{"formula": "amorphous W0.6Zr0.26Ta0.14 alloy", "xc": "r²SCAN", "remark": "a learned potential made the glass", "ρ_KG(300 K) [μΩ-cm]": 151}
{"formula": "amorphous W0.68Ti0.17Al0.15 alloy", "xc": "r²SCAN", "remark": "a learned potential made the glass; some cells are partly ordered", "ρ_KG(300 K) [μΩ-cm]": 162}